{"formula": "Bi2InTe4", "sg": "R-3m", "xc": "r2SCAN, intrinsic part, bands filled at 300 K", "SHC for spin along the spin-current direction (r2SCAN) [ħ/e S/cm]": 90, "spin-Hall conductivity (SHC) at the r²SCAN level [ħ/e S/cm]": 157}